compound; space group; case; method; result
lanthanum aluminum silicide (La3Al2Si4); C2/m; -; DFT (r2SCAN); calculated energy band gap 0.00 eV
KBePO4; Pna21; -; DFT (r2SCAN); energy separation between the two highest valence bands 0.06 eV
MnPt5Sn; P4/mmm; -; DFT (r2SCAN); "ratio of absorption cross-section to particle volume for a small sphere suspended in water at wavelengths of 400 to 700 nm 12 μm²/μm³; ratio of absorption cross-section to particle volume for a small sphere suspended in water at wavelengths of 700 to 1350 nm 4.0 μm²/μm³"
Rb2K2PuO6; C2/m; -; DFT (r2SCAN); "energy above the hull (EAH) 103 meV per atom; cohesive energy per atom 4.11 eV/atom; calculated density 4.40 g cm⁻³; E_form (SOC) -2.050 eV/atom"
Th-Ni-Al compound ThNiAl; P-62m; -; DFT (r2SCAN); "ε′(633 nm) -5.0; imaginary permittivity ε″ at 633 nm 26"
Hf2TaSnS8; P3m1; -; sX-LDA; calculated energy band gap 0.00 eV
Sr-Au-Al compound SrAu2Al5; Immm; -; DFT (r2SCAN); "Sr 4d PDOS at E_F (states/eV/Sr atom) 0.24; Au 5d PDOS at E_F (states/eV/Au atom) 0.068; Al 3p PDOS at E_F (states/eV/Al atom) 0.24"
NbCoSn half-Heusler; -; at 600 K; DFT (r2SCAN); "lattice component of thermal conductivity (κ_l) 11 W/m·K; isotope-pure lattice thermal conductivity (LTC) 11 W/m·K; polycrystalline lattice thermal conductivity (100 nm grain size) 8.1 W/m·K; thermal diffusivity α (lattice only) 4.7 mm²/s; isochoric heat capacity Cv 2.34 MJ/(m³ K); heat-capacity-weighted anharmonic linewidth-to-frequency ratio in percent 1.2"